First-principles data

r2SCAN meta-GGA run on BaLa2WO7 in #14 finished: ε(0) = 28.4
r2SCAN meta-GGA run on Sr4Hf3SnO12 in #2 finished: ε(0) = 24.7
PBE0 run on Li2SO4·H2O in #4 finished: ε(0) = 5.0; vs measured: static permittivity 5.6 (298 K, component eps11)
N12 run on Be2Si2P3Sb in C2 (remark: doubtful) finished: ε(0) = 11.2
r2SCAN meta-GGA run on antifluorite K2O in Fm-3m finished: ε(0) = 7.9; vs measured: static permittivity 16 (at 450 MHz)
r2SCAN meta-GGA run on ZrPdSn in #216 finished: ε(0) = 22.3
r2SCAN and r2SCAN+rVV10 run on Cd2SnSiAs4 in #82 finished: ε(0) = 15.3
r2SCAN+U and HSE06 run on Fe2MoO4 in #12 finished: ε(0) = 11.9
r2SCAN meta-GGA run on YSc3(BO3)4 in P-1 finished: ε(0) = 13.8
DFT (PBEsol) run on NaC2S2 in #12 (remark: doubtful) finished: ε(0) = 8.3
DFT (PBEsol) run on ScTaO4 in I41md, on the lattice of IrTaO4 finished: ε(0) = 33.8
r2SCAN and r2SCAN+rVV10 run on Ca(N2H4)2(BH4)2 in #12 finished: ε(0) = 5.3
r2SCAN meta-GGA run on Zn2TiON2 in Cmc21 finished: ε(0) = 12.5
r2SCAN meta-GGA run on Na2PdS2 in #36 finished: ε(0) = 10.8
DFT (PBEsol) run on K2HSCl in #11 finished: ε(0) = 6.1
r2SCAN+U+rVV10 and HSE06 run on MnBr2·2H2O in #12 (remark: has imaginary modes) finished: ε(0) = 7.8